Calculated properties

- Ca2AgGa3Al4 (P-4m2): r²SCAN elastic constant (C11) 99.9 GPa, elastic constant (C12) 53.6 GPa, elastic constant (C13) 38.1 GPa, elastic constant (C33) 147 GPa, elastic constant (C44) 42.6 GPa, elastic constant (C66) 34.4 GPa
- MgSb₂F₁₂ (C2, No. 5): r2SCAN+rVV10 and r2SCAN elastic constant (C46) -3.0 GPa